DFT results

r2SCAN run on Al2Hf3N (space group #213) finished: m(Hf) = 0.05 μB
r2SCAN+U run on Ni7GdO12 (space group #204) finished: EFG V_zz (Gd) = 0.00 ×10²¹ V/m², EFG V_zz (O) = -11.8 ×10²¹ V/m², (V_xx − V_yy)/V_zz at the O site = 0.31, O quadrupolar coupling constant C_Q (absolute value) = 7.31 MHz, highest-frequency O NQR line = 2.15 MHz